Simulation summary

formula; space group; functional; result
orthorhombic Cr2BaTe4; Pnma; r2SCAN; "unit cell volume 810.0 Å³; number of atoms in the cell 28"
KBeF3; P212121; r2SCAN; "unit cell volume (20 atoms) 290.4 Å³; volume per atom 14.52 Å³"
trigonal TaRu3Ca2Ba6O18; P3m1; r2SCAN; "cell volume 447.9 Å³; number of atoms in the cell 30; volume per atom 14.93 Å³"
inverse spinel magnesium indate; Imma; r2SCAN; unit cell volume (Z = 4) 350.8 Å³